Computed values

At the SevenNet-l3i5 (machine-learned potential) level, Ga4 Hg1 Sb4 Te1 (Cm, #8) shows a unit-cell volume (20 atoms) of 620.0 Å³.

According to BLYP, B2NP (R-3m) has a unit cell volume (hexagonal axes) of 98.78 Å³ and a number of atoms in the cell of 12.

According to optB88-vdW, corundum-type gallia has a volume of the conventional unit cell (hexagonal axes) of 306.2 Å³, a number of formula units Z of 6 and a volume per atom of 10.21 Å³.

At the PBEsol level, Ga1 N2 S1 Zr4 (P-6m2, #187) shows a unit cell volume of 121.2 Å³, a number of formula units Z of 1 and a volume per atom of 15.15 Å³.

According to PBEsol, Ge1 N4 Si1 Zn2 (I-4, #82) has a volume of the unit cell of 171.7 Å³, a number of atoms in the cell of 16 and a volume per atom of 10.73 Å³.

According to r2SCAN, Bi1 N1 U3 (Pm-3m, #221) has a volume of the unit cell (Z = 1) of 114.7 Å³.

According to r2SCAN, gadolinium aluminate (R-3c, #167) has a unit cell volume (hexagonal axes, 30 atoms) of 308.7 Å³.

According to r2SCAN+rVV10, Se7 W1 Zr2 (P2_1/m, #11) has a unit cell volume of 479.4 Å³ and a number of atoms in the cell of 20.

According to GFN1-xTB (tight binding), CuAu-ordered AlGaAs2 (P-4m2, #115) has a cell volume of 91.24 Å³ and a number of formula units Z of 1.

According to r2SCAN, Ta1 Ti2 W1 (F-43m, #216) has a cell volume V of 270.1 Å³, a number of formula units Z of 4 and a volume per atom of 16.88 Å³.

According to r2SCAN, Mg1 O3 Sn2 (Cmcm, #63) has a volume of the unit cell of 396.0 Å³, a number of formula units Z of 4 and a volume per atom of 16.50 Å³.

At the PBEsol level, Au1 Pd1 Sn8 (C222, #21) shows a unit cell volume of 483.4 Å³, a number of atoms in the cell of 20 and a volume per atom of 24.17 Å³.

According to PET-OMAD-S (machine-learned potential), Ag2 Pd3 Y3 (P6_3/mcm, #193) has a cell volume V (Z = 2) of 328.0 Å³.

According to r2SCAN+U, Al1 Mn1 O16 Ta1 Ti5 (Cmm2, #35) has a cell volume (Z = 2) of 493.9 Å³.

At the r2SCAN level, Mo2 P3 (Cmc2_1, #36) shows a cell volume V of 294.8 Å³ and a number of atoms in the cell of 20.

At the r2SCAN level, Ag1 Mg1 Zr1 (P6_3/mmc, #194) shows a unit cell volume (6 atoms) of 118.1 Å³ and a volume per atom of 19.68 Å³.